Computed values

r²SCAN run on Sn₃Pt₁₂Co [No. 123] finished: K_0 = 226 GPa
r²SCAN+U run on NiZn₂O₄ [No. 91] finished: K_0 = 190 GPa
PBEsol run on Ti2VMo2 [R-3m] finished: K_0 = 184 GPa
r²SCAN run on Sc2RuZn3 [R-3m] finished: K_0 = 120 GPa
PBEsol run on AuTa₄SiC₂ [No. 187] finished: K_0 = 235 GPa
r²SCAN run on Ga₆VTi₅ [No. 71] finished: K_0 = 122 GPa
r²SCAN run on In₄CuPtSr₂ [No. 38] finished: K_0 = 52 GPa
PBEsol run on Li₂CsBr₃ [No. 115] finished: K_0 = 19 GPa
r²SCAN+rVV10 run on GaLa₅Se₈ [No. 82] finished: K_0 = 63 GPa
r²SCAN run on CrAlB [Cmcm] finished: K_0 = 206 GPa
PBEsol run on Pt6NiBi [P4/mmm] finished: K_0 = 219 GPa
r²SCAN run on NiBaGe [No. 198] finished: K_0 = 63 GPa
r²SCAN run on PtCa₆O₈ [No. 225] finished: K_0 = 113 GPa
r²SCAN run on AuPdF₄ [No. 15] finished: K_0 = 35 GPa
r²SCAN+rVV10 run on HfP₂S₇ [No. 70] finished: K_0 = 20 GPa
r²SCAN run on Pd2Pb [P63/mmc] finished: K_0 = 129 GPa